Simulation summary

We ran PBEsol+DMFT on Mg₂Ni₂Al (space group Immm, No. 71) and found that its Sommerfeld coefficient γ is 5.920 mJ/(mol K²). We ran r2SCAN on LaNiIrAs₂ (space group P4/nmm, No. 129) and found that its energy above the convex hull is 8 meV atom⁻¹, its cohesive energy E_c is 5.20 eV/atom, its electronic density of states at the Fermi level N(E_F) is 0.47 per eV per atom, its γ_bare is 5.55 mJ/(mol K²), its calculated density is 9.88 g cm⁻³ and its E_form (SOC) is -0.902 eV/atom. We ran r2SCAN on Mg₄Pt₇Si₆ (space group Im3̄m, No. 229) and found that its energy above the convex hull is 0.0 meV atom⁻¹, its cohesive energy E_c is 5.21 eV/atom, its electronic density of states at the Fermi level N(E_F) is 0.13 per eV per atom, its γ_bare is 5.1 mJ/(mol K²), its calculated density is 10.4 g cm⁻³ and its E_form (SOC) is -0.806 eV/atom. We ran r²SCAN+rVV10 on Ba₂MnTeSe₂ (space group Pnma, No. 62) and found that its isochoric heat capacity C_V at T = 50 K is 75.0 J/(mol K), its isochoric heat capacity C_V at T = 100 K is 119.4 J/(mol K), its isochoric heat capacity C_V at T = 200 K is 140.4 J/(mol K), its isochoric heat capacity C_V at T = 298 K is 145.2 J/(mol K), its isochoric heat capacity C_V at T = 600 K is 148.8 J/(mol K) and its isochoric heat capacity C_V at T = 1000 K is 149.4 J/(mol K). When Co₄CuRhAl₂ (space group Cmmm, No. 65) is calculated with PBEsol+DMFT, the Sommerfeld coefficient γ is 56.576 mJ/(mol K²). When Sr₂Mg₁₆In (space group R3m, No. 160) is calculated with r2SCAN, the energy above the convex hull is 12 meV atom⁻¹, the cohesive energy E_c is 1.84 eV/atom, the electronic density of states at the Fermi level N(E_F) is 0.42 per eV per atom, the γ_bare is 19.0 mJ/(mol K²) and the calculated density is 2.32 g cm⁻³. We ran PBEsol+DMFT on Mo₂Rh (space group I4/mmm, No. 139) and found that its Sommerfeld coefficient γ is 3.390 mJ/(mol K²). We ran PET-OMAD-S (machine-learned potential) on Nb₆IrRh (space group Pm3̄, No. 200) and found that its average linear CTE at 300 K is 6.880 10⁻⁶/K, its Grüneisen γ(300 K) is 1.685, its isobaric heat capacity at 300 K is 193.60 J/(mol K) and its S_298.15 is 288.56 J/(mol K).